First-principles data

[rVV10] GaInSe6Zn3 in R3m, #160: cell volume V (hexagonal axes, Z = 3) = 828.7 Å³
[r²SCAN] full-Heusler Co2SiTi: volume of the unit cell (16 atoms) = 186.6 Å³
[r²SCAN] BiMn4O12Se3 in P1, #1: cell volume = 246.6 Å³, number of atoms in the cell = 20
[vdW-DF-cx] HgPdSe2 in C2/m: unit cell volume (Z = 2) = 181.0 Å³, volume per atom = 22.62 Å³
[r²SCAN] C4HfNb2V in R3m, #160: unit cell volume (hexagonal axes, Z = 3) = 263.1 Å³
[r2SCAN+rVV10] Al2HgS4 in P-42c, #112: volume of the unit cell (14 atoms) = 313.9 Å³, volume per atom = 22.42 Å³
[HSEsol] LiYSe2 in R-3m: cell volume (hexagonal axes, Z = 3) = 268.0 Å³
[MACE-MPA-0 (machine-learned potential)] hexagonal Mg2Ni: cell volume = 311.7 Å³, number of formula units Z = 6
[PET-OMat-S (machine-learned potential)] Hf2NZn in Cmcm, #63: unit cell volume = 242.4 Å³, number of atoms in the cell = 16
[PET-OMat-S (machine-learned potential)] Ga3Mg2Ru2 in C2/m, #12: conventional cell volume = 237.8 Å³, number of atoms in the cell = 14
[r²SCAN] Ca2Pd7Pt2Sr in R-3m, #166: cell volume (hexagonal axes, 36 atoms) = 671.4 Å³, volume per atom = 18.65 Å³
[r2SCAN+D4] Mo6P5Te2 in R3m: unit-cell volume (hexagonal axes, 39 atoms) = 650.9 Å³, volume per atom = 16.69 Å³
[r²SCAN] Ag3Se4Ti in P-43m, #215: unit cell volume = 240.0 Å³, number of atoms in the cell = 8
[rev-vdW-DF2] H3NS6 in P1, #1: cell volume = 177.5 Å³, number of atoms in the cell = 10
[r2SCAN+rVV10] Br7Cs2Cu in I4/mmm, #139: unit cell volume (Z = 2) = 675.6 Å³, volume per atom = 33.78 Å³
[r²SCAN] CuMo3S8V in R3m, #160: cell volume (hexagonal axes, 39 atoms) = 685.6 Å³